Simulation summary

We ran r2SCAN+rVV10 on SnGe3 in #187 and found that its unit-cell volume is 205.0 Å³ and its number of formula units Z is 2.

When Ir3ZrY2 in #123 is calculated with PET-MAD-S 1.6 (machine-learned potential), the unit-cell volume is 116.3 Å³ and the number of formula units Z is 1.

When BiSbSeTe2 in #11 is calculated with PBE+D3(BJ), the unit cell volume is 307.6 Å³ and the number of formula units Z is 2.

When Si-III is calculated with PET-OMat-S (machine-learned potential), the volume of the unit cell (16 atoms) is 294.7 Å³.

When RuFe3Y2 in #194 is calculated with DFT-r2SCAN, the cell volume V is 205.6 Å³, the number of atoms in the cell is 12 and the volume per atom is 17.13 Å³.

When kesterite ZnCu2GeS4 is calculated with r2SCAN+rVV10, the cell volume V (Z = 2) is 292.9 Å³.

When Co7Al2Ru3 in #156 is calculated with PET-OMat-S (machine-learned potential), the volume of the conventional unit cell is 145.5 Å³ and the number of formula units Z is 1.

We ran r2SCAN+rVV10 on PuTh2La2 in #139 and found that its unit cell volume is 325.1 Å³, its number of atoms in the cell is 10 and its volume per atom is 32.51 Å³.